We ran rev-vdW-DF2 on HfSn3TeS7 (Pm) and found that its cell volume is 291.2 Å³ and its number of formula units Z is 1.

When Bi3GaSe6 (Pnma, #62) is calculated with r2SCAN+rVV10, the cell volume (40 atoms) is 1130 Å³.

We ran PET-OMat-S+D3(BJ) (machine-learned potential) on SrCa2S3 (P-3m1, #164) and found that its cell volume (6 atoms) is 143.1 Å³.

We ran PBEsol on CdMgZn3S2Te3 (Cm, #8) and found that its cell volume is 522.1 Å³ and its number of formula units Z is 2.

We ran PET-OMAD-S (machine-learned potential) on YInAlN3 (Imm2, #44) and found that its cell volume (12 atoms) is 141.6 Å³ and its volume per atom is 11.80 Å³.

We ran r²SCAN on Hf3ZrNi2Ga6 (R3m, #160) and found that its cell volume (hexagonal axes) is 568.9 Å³ and its number of formula units Z is 3.

We ran r²SCAN on CsYCl2Br2 (R3m) and found that its cell volume (hexagonal axes, 18 atoms) is 620.7 Å³.

When CeIr3 (R-3m, #166) is calculated with r²SCAN, the cell volume (hexagonal axes) is 640.4 Å³ and the number of atoms in the cell is 36.

We ran LDA on Ca2Sb (I4/mmm, #139) and found that its cell volume (Z = 4) is 350.8 Å³.

We ran PET-MAD-S 1.6 (machine-learned potential) on Cs2LiRhF6 (P-3m1) and found that its cell volume is 171.8 Å³ and its number of formula units Z is 1.

When Ba3Sr2ZnO6 (C2, #5) is calculated with r²SCAN, the cell volume (Z = 2) is 439.1 Å³ and the volume per atom is 18.30 Å³.

We ran PET-MAD-S 1.6+D3(BJ) (machine-learned potential) on ZnHgSe2 (P-4m2) and found that its cell volume is 102.3 Å³ and its number of formula units Z is 1.

We ran SG4 on Nb2Hf2C3 (R3m, #160) and found that its cell volume (hexagonal axes) is 272.6 Å³ and its number of atoms in the cell is 21.

When In4GaSb5 (R3m) is calculated with PET-MAD-S 1.6 (machine-learned potential), the cell volume (hexagonal axes) is 1014 Å³ and the number of formula units Z is 3.

When Mn2CoPb (F-43m, #216) is calculated with PBEsol, the cell volume (16 atoms) is 229.0 Å³ and the volume per atom is 14.31 Å³.

We ran PBEsol on FePtNi10 (C2/m, #12) and found that its cell volume (24 atoms) is 262.1 Å³.

When K4Co7O16 (P21, #4) is calculated with r²SCAN, the cell volume (Z = 2) is 666.5 Å³.

When CaSF (C2/m) is calculated with r²SCAN, the cell volume is 212.0 Å³, the number of atoms in the cell is 12 and the volume per atom is 17.67 Å³.

We ran LDA on zinc-blende GaAs (F-43m) and found that its cell volume is 178.6 Å³ and its number of formula units Z is 4.

When Ti4VPd3 (P4/mmm, #123) is calculated with r2SCAN+SOC, the cell volume is 122.7 Å³ and the number of atoms in the cell is 8.

When Na3Zn2SbO6 (C2/m, #12) is calculated with r²SCAN, the cell volume is 265.9 Å³ and the number of formula units Z is 2.

When ZrMoNi6 (Pmm2, #25) is calculated with SevenNet-l3i5 (machine-learned potential), the cell volume is 99.85 Å³ and the number of formula units Z is 1.

We ran PET-OMat-S (machine-learned potential) on Fe2AlB2 (Cmmm) and found that its cell volume is 90.50 Å³, its number of atoms in the cell is 10 and its volume per atom is 9.050 Å³.

When Ni2SbAsO8 (Imm2, #44) is calculated with r²SCAN, the cell volume is 236.3 Å³ and the number of atoms in the cell is 24.